compound & symmetry & functional & result \\
\hline
Sc2TiGa & P-3m1 & DFT (r2SCAN) & unit cell volume (24 atoms) 473.5 Å³; volume per atom 19.73 Å³ \\
VBaO$_3$ & P6$_3$/mmc, #194 & DFT (r2SCAN) & unit cell volume 136.6 Å³; number of formula units Z 2; volume per atom 13.66 Å³ \\
ScB$_3$N$_4$ & Cm, #8 & PET-OMat-S (machine-learned potential) & conventional cell volume 138.4 Å³; number of formula units Z 2 \\
AgCuIn2Se4 & I-4 & DFT (LDA) & cell volume 401.8 Å³; number of atoms in the cell 16 \\
Al$_2$ZnSc$_3$ & P4/mmm, #123 & DFT (r2SCAN) & volume of the unit cell (Z = 1) 113.8 Å³ \\
Hf4Ir3RhAs4 & P-43m & DFT (r2SCAN) & unit cell volume (12 atoms) 224.4 Å³ \\
Ce₂AuSi₃ & P6̄m2 & DFT (r2SCAN) & cell volume 128.2 Å³; number of formula units Z 1; volume per atom 21.36 Å³ \\
V2Ir3Mg & P4/mmm & LAK & cell volume (6 atoms) 86.70 Å³ \\
Sr2B2S5 & P1 & SevenNet-0 (machine-learned potential) & volume of the conventional unit cell 235.2 Å³; number of atoms in the cell 9; volume per atom 26.13 Å³ \\
C$_7$H$_3$ClN$_2$O$_2$ & P$\bar{1}$, #2 & rVV10 & conventional cell volume 362.3 Å³; number of formula units Z 2 \\
millerite (nickel monosulfide) & R3m, #160 & DFT (LDA) & unit cell volume (hexagonal axes) 229.9 Å³; number of atoms in the cell 18 \\
olivine-type lithium cobalt arsenate & - & r²SCAN+U & unit cell volume 305.8 Å³; number of atoms in the cell 28 \\
Na$_2$KSb & Fm$\bar{3}$m, #225 & DFT (r2SCAN) & unit cell volume 463.2 Å³; number of atoms in the cell 16; volume per atom 28.95 Å³ \\
V$_4$NbTi & F$\bar{4}$3m, #216 & vdW-DF3-opt2 & unit cell volume 352.0 Å³; number of formula units Z 4 \\
MgBa$_2$Te$_2$Cl$_2$ & I4/mmm, #139 & BLYP & volume of the conventional unit cell (14 atoms) 546.4 Å³; volume per atom 39.03 Å³ \\
HfTiSe2Te2 & P-3m1 & rVV10 & conventional cell volume 159.0 Å³; number of atoms in the cell 6; volume per atom 26.50 Å³ \\